Task: estimate the DFT-r2SCAN result for NbFeOsAl in F-43m, No. 216.
Answer: nearest-neighbour Fe–Al distance 2.63 Å, nearest-neighbour Nb–Fe distance 2.63 Å and nearest-neighbour Nb–Os distance 2.63 Å